Computed values

Formula	Symmetry	Functional	Result
tetragonal LiCa2PO	P4/mmm, #123	hybrid DFT (HSE06)	unit cell volume (Z = 1) 85.98 Å³; volume per atom 17.20 Å³
tetragonal Mn5S8	P-4, #81	r2SCAN+rVV10	unit cell volume (Z = 1) 242.6 Å³
monoclinic ordered InTe0.5Se0.25S0.25	Pm, #6	PBE+D3(BJ)	unit cell volume 254.0 Å³; number of atoms in the cell 8
Li2GeS3	Imm2	PBEsol+D3(BJ)	unit cell volume 231.6 Å³; number of atoms in the cell 12
Sn3Si	P-4m2	PET-OMat-S (machine-learned potential)	unit cell volume 128.8 Å³; number of formula units Z 1; volume per atom 32.20 Å³
LiGdTe2	P3m1	DFT (r2SCAN)	unit cell volume (Z = 1) 129.2 Å³; volume per atom 32.29 Å³
tetragonal SnSi3	P-4m2, #115	PET-OMat-S (machine-learned potential)	unit cell volume 95.26 Å³; number of formula units Z 1
cubic potassium phosphate tribasic	P2_13, #198	DFT (r2SCAN)	unit cell volume 524.5 Å³; number of atoms in the cell 32
hexagonal Mg3IrGa3Ge2	P-62m, #189	DFT (r2SCAN)	unit cell volume 157.6 Å³; number of formula units Z 1
trigonal Cu2ZnSiO4	P-3m1, #164	rigid-ion Morse (force field)	unit cell volume 86.61 Å³; number of formula units Z 1
PtAg4Cu3	Pmmm	DFT (r2SCAN)	unit cell volume (8 atoms) 119.3 Å³
monoclinic CuAl3	P2_1/m, #11	PET-MAD-S 1.6 (machine-learned potential)	unit cell volume 116.8 Å³; number of atoms in the cell 8
orthorhombic HfZrVTiO8	Cmm2, #35	PET-OMat-S (machine-learned potential)	unit cell volume (Z = 2) 282.0 Å³
CaPd2P2	I4/mmm	DFT-PBEsol	unit cell volume (Z = 2) 162.7 Å³
TiSn2S6	C2/m	MACE-MPA-0+D3(BJ) (machine-learned potential)	unit cell volume (18 atoms) 374.4 Å³
epsilon-gallium telluride	P-6m2, #187	rev-vdW-DF2	unit cell volume (8 atoms) 245.2 Å³
monoclinic Li3ScTi4Co2Ni3Ge5	C2, #5	DFT (r2SCAN)	unit cell volume (36 atoms) 480.6 Å³
rhombohedral NiFe	R-3m, #166	MEAM (force field)	unit cell volume (hexagonal axes) 68.78 Å³; number of formula units Z 3
MoReS4	P-6m2	PBE+D3(BJ)	unit cell volume 102.0 Å³; number of formula units Z 1; volume per atom 17.00 Å³
monoclinic YMg5Au6	P2/m, #10	DFT (r2SCAN)	unit cell volume 223.6 Å³; number of formula units Z 1; volume per atom 18.63 Å³
tetragonal LaPdGa3	I4mm, #107	optB88-vdW	unit cell volume 206.5 Å³; number of formula units Z 2; volume per atom 20.65 Å³
triclinic InSnVF6	P1, #1	r2SCAN+U+rVV10	unit cell volume (Z = 1) 141.0 Å³
monoclinic Tl4Au5Te4	C2/m, #12	r2SCAN+rVV10	unit cell volume (26 atoms) 755.3 Å³
orthorhombic boron nitride	Fmm2, #42	r2SCAN+D4	unit cell volume 72.00 Å³; number of formula units Z 4; volume per atom 9.000 Å³
orthorhombic In2Ga3As3S3	Pmm2, #25	r2SCAN+rVV10	unit cell volume 269.1 Å³; number of formula units Z 1
rhombohedral Cd2Zn5S7	R3m, #160	DFT-PBEsol	unit cell volume (hexagonal axes) 872.1 Å³; number of atoms in the cell 42
orthorhombic TaTiN2	Imm2, #44	DFT (r2SCAN)	unit cell volume 164.2 Å³; number of formula units Z 4
CaCl2-type platinum dioxide	-	DFT (r2SCAN)	unit cell volume (Z = 2) 64.77 Å³
trigonal AlTa	P3m1, #156	PET-OMAD-S (machine-learned potential)	unit cell volume (6 atoms) 101.7 Å³
413 MAX phase AlTi4N3	-	DFT (r2SCAN)	unit cell volume (16 atoms) 180.0 Å³
rhombohedral ZnScS2	R-3m, #166	BEEF-vdW	unit cell volume (hexagonal axes, Z = 3) 224.2 Å³
orthorhombic LaZn4In	Cmmm, #65	DFT (r2SCAN)	unit cell volume (Z = 2) 233.0 Å³